Measurements on Pd3Si (Pnma) find a formation enthalpy of -253 kJ/mol, or -0.655 eV/atom (298 K). Calculations on Pd₃Si in Pm-3m, cubic with the learned potential PET-MAD, at its own relaxed structure and not DFT's yield a V0 (MLIP-relaxed structure) of 14.14 A^3/atom, a ML-potential energy of formation for structures optimised with the same potential of -0.410 eV per atom and a MLIP energy above competing phases (MLIP-relaxed structures) of 199 meV per atom.
With the learned potential PET-MAD, at its own relaxed structure and not DFT's, we obtain for Au₂RuTe₃ in C2/m, monoclinic a V0 (MLIP-relaxed structure) of 27.79 A^3/atom, a ML-potential energy of formation for structures optimised with the same potential of -0.050 eV per atom and a MLIP energy above competing phases (MLIP-relaxed structures) of 180 meV per atom.